NiSn (Pmmn) by HSE03 (remark: without LO-TO splitting) -> highest Γ-point phonon frequency 227 cm⁻¹
PbZnSe2 (P63mc), sheet, 1 layer by rev-vdW-DF2 -> energy of cleavage 0.81 J m⁻²